crystal & symmetry & theory & result \\
\hline
Nb & Im$\bar{3}$m & PBEsol & conventional cell volume (2 atoms) 35.43 Å³ \\
Sc$_{3}$Ti$_{3}$FeBiSb & P$\bar{6}$2c & PBEsol & conventional cell volume (18 atoms) 353.7 Å³; volume per atom 19.65 Å³ \\
InGaSc2O6 & Cm & MACE-MPA-0 (machine-learned potential) & conventional cell volume 249.4 Å³; number of formula units Z 2 \\
Sc$_{4}$RuZn & P4/mmm & r2SCAN & conventional cell volume (Z = 1) 121.8 Å³ \\
LuCo$_{3}$B$_{2}$ & P6/mmm & PBEsol & conventional cell volume (6 atoms) 61.68 Å³ \\
cubic CdTe & F$\bar{4}$3m & PBEsol & conventional cell volume (8 atoms) 270.8 Å³; volume per atom 33.85 Å³ \\
Hf$_{2}$Cr$_{3}$Mn & R$\bar{3}$m & HISS & conventional cell volume (hexagonal axes, 18 atoms) 253.5 Å³ \\
Mg$_{2}$PbSnSe$_{4}$ & P2/m & PET-MAD-S 1.6 (machine-learned potential) & conventional cell volume 195.8 Å³; number of atoms in the cell 8 \\